First-principles data

At the DFT (r2SCAN) level, BaH2SiP4O14 (P-1) (at 600 K) shows a frequency below which heat is carried in 100 nm grains (90%) of 576 cm-1.
According to DFT (r2SCAN), SrFe₄Ge₆ (I4̄2m, No. 121) has a resistivity times mean free path along worst axis of 67.2 ×10⁻¹⁶ Ω m².
As measured, Ag (phase not stated) has an activation energy of diffusion of 38.9 kcal/mol (for Ga, 873 to 1213 K, interdiffusion, 1.9-9.5 at.% Ga). At the DFT (r2SCAN) level, Ga migration by the vacancy mechanism in Ag (Fm-3m) (fcc, on Ag's site, paired with a vacancy of Ag) shows a migration barrier (in all three dimensions) of 0.50 eV, a top of the highest hop in which the guest moves of 0.32 eV, an activation energy of diffusion of 1.26 eV, a vacancy formation energy of 0.86 eV and a solute-vacancy binding energy (positive if they attract) of 0.10 eV.
According to DFT (r2SCAN), Y₅RuAg₂ (Pbam, No. 55) has a mean Bader basin volume (Y) of 18.8 Å³, a mean Bader basin volume (Ru) of 39.0 Å³ and a mean Bader basin volume (Ag) of 35.9 Å³.
According to DFT (r2SCAN), Hf₄GaC₂Te (P6̄m2, No. 187) has a shear modulus of 106 GPa, a Young's modulus of 256 GPa, a Poisson ratio of 0.21, a density of 11.5 g/cm³, a hydrostatic bulk modulus of 148 GPa and a universal anisotropy index of 0.01.
According to r²SCAN+rVV10, F-43m AlP(111)A on R3m InSe(0001) has a work of separation of 0.60 J/m², a shortest distance across of 2.22 Å and an interface dipole of -0.23 eV.
At the DFT (r2SCAN) level, ordered Mg₀.₄Zn₀.₆S₀.₆Te₀.₄ (R3m, No. 160) (uniaxially strained by +2% along [11̄00]) shows a computed band gap of 1.03 eV.
At the hybrid DFT (HSE06) level, KMgVBr₆ (C2/c, No. 15) shows a sizes of the largest moments within atomic spheres (V) of 1.84 μB.
At the r²SCAN+rVV10 level, C₁₄H₂₀N₂NiO₈S₂ (P1̄, No. 2) shows a formation energy of -0.46 eV/atom.
At the DFT (r2SCAN) level, BaCuP₂O₇ (P1̄, No. 2) shows a vibrational free energy (50 K) of 87 meV/atom, a vibrational free energy (100 K) of 85 meV/atom, a vibrational free energy (200 K) of 75 meV/atom, a vibrational free energy (298 K) of 59 meV/atom, a vibrational free energy (600 K) of -22 meV/atom and a vibrational free energy (1000 K) of -181 meV/atom.
According to DFT (r2SCAN), NiRu₃P₂ (Pmc2₁, No. 26) has a permittivity at 633 nm (ε1) of 5.1 and a permittivity at 633 nm (ε2) of 25.
At the DFT (PBEsol) level, Al6O (R-3m) shows a lowest optical phonon at the zone centre (negative if imaginary) of 74.45 cm⁻¹.